Computed values

Within GGA-PBEsol, zinc-blende AlP (+2% strain applied along the [111] axis) is found to have a G_VRH of 46.01 GPa, a polycrystalline Young's modulus (Hill) of 116.4 GPa, a strain energy per atom of 3.703 meV per atom, a uniaxial normal stress (compression negative) of 2.920 GPa and a Poisson's ratio ν_H in the Hill approximation of 0.265.